At the r2SCAN level, cubic Ti6PdSn [Pm-3, no. 200] shows an E_hull of 21 meV per atom, a cohesive energy per atom of 4.75 eV per atom, a N(EF) of 1.00 per eV per atom, a bare linear specific-heat coefficient γb of 18.88 mJ/(mol K²), a D_calc of 6.29 g/cm3 and an E_form (SOC) of -0.322 eV per atom.

At the r2SCAN level, orthorhombic FeRuP [Pnma, no. 62] shows an E_hull of 33 meV per atom, a cohesive energy per atom of 5.18 eV per atom, a N(EF) of 0.51 per eV per atom, a bare linear specific-heat coefficient γb of 3.63 mJ/(mol K²) and a D_calc of 8.82 g/cm3.

According to r2SCAN, Ba8SrIn2 [Imm2] has an E_hull of 84 meV per atom, a cohesive energy per atom of 2.26 eV per atom, a N(EF) of 0.71 per eV per atom, a bare linear specific-heat coefficient γb of 18.4 mJ/(mol K²) and a D_calc of 4.05 g/cm3.

At the r2SCAN+rVV10 level, PuICl [P3m1] shows an E_hull of 86 meV per atom, a cohesive energy per atom of 3.94 eV per atom, a N(EF) of 0.84 per eV per atom, a bare linear specific-heat coefficient γb of 5.94 mJ/(mol K²), a D_calc of 6.86 g/cm3 and an E_form (SOC) of -1.711 eV per atom.

According to r2SCAN, ScZr2Cu3 [P4/mmm] has an E_hull of 37 meV per atom, a cohesive energy per atom of 4.68 eV per atom, a N(EF) of 0.62 per eV per atom, a bare linear specific-heat coefficient γb of 8.82 mJ/(mol K²) and a D_calc of 6.72 g/cm3.

At the r2SCAN level, UHf3N4 [R-3m] shows an E_hull of 12 meV per atom, a cohesive energy per atom of 7.31 eV per atom, a N(EF) of 0.38 per eV per atom, a bare linear specific-heat coefficient γb of 7.28 mJ/(mol K²), a D_calc of 13.98 g/cm3 and an E_form (SOC) of -1.843 eV per atom.

At the r2SCAN level, orthorhombic Zr5Pd3 [Pmmm, no. 47] shows an E_hull of 33 meV per atom, a cohesive energy per atom of 5.60 eV per atom, a N(EF) of 0.77 per eV per atom, a bare linear specific-heat coefficient γb of 14.56 mJ/(mol K²) and a D_calc of 8.16 g/cm3.

At the r2SCAN level, trigonal CaYPd2P2 [P-3m1, no. 164] shows an E_hull of 0.0 meV per atom, a cohesive energy per atom of 4.81 eV per atom, a N(EF) of 0.20 per eV per atom, a bare linear specific-heat coefficient γb of 2.88 mJ/(mol K²) and a D_calc of 5.79 g/cm3.

At the r2SCAN level, tetragonal Sr2MgPd4Ge3 [P-4m2, no. 115] shows an E_hull of 30 meV per atom, a cohesive energy per atom of 4.06 eV per atom, a N(EF) of 0.52 per eV per atom, a bare linear specific-heat coefficient γb of 12.3 mJ/(mol K²) and a D_calc of 6.97 g/cm3.

At the r2SCAN level, La2MnC4 [Ibam] shows an E_hull of 66 meV per atom, a cohesive energy per atom of 6.19 eV per atom, a N(EF) of 0.39 per eV per atom, a bare linear specific-heat coefficient γb of 6.44 mJ/(mol K²) and a D_calc of 5.73 g/cm3.

According to r2SCAN, rhombohedral CuAuO2 [R-3m, no. 166] has an E_hull of 0.0 meV per atom, a cohesive energy per atom of 3.74 eV per atom, a N(EF) of 0.18 per eV per atom, a bare linear specific-heat coefficient γb of 1.72 mJ/(mol K²), a D_calc of 10.37 g/cm3 and an E_form (SOC) of -0.493 eV per atom.

According to r2SCAN, tetragonal ScZr2Cu2 [P4/mbm, no. 127] has an E_hull of 77 meV per atom, a cohesive energy per atom of 4.75 eV per atom, a N(EF) of 1.04 per eV per atom, a bare linear specific-heat coefficient γb of 12.30 mJ/(mol K²) and a D_calc of 6.31 g/cm3.